First-principles data

* GeO₆Y₂Zn (No. 88): DFT-r2SCAN computed least direct gap 3.51 eV
* Ba₂O₆TiZr (No. 225), Hᵢ defect: r²SCAN with HSE06 band edges (remark: further charges may be stable) emission width at 300 K (hole capture at charge 0) 0.62 eV
* tetragonal H₂LiN: DFT-r2SCAN computed least direct gap 4.07 eV
* anti-rutile NTi₂, +1.5% uniaxial strain along [110], other dimensions held: DFT-PBEsol lowest optical phonon at the zone centre (negative if imaginary) 78.38 cm⁻¹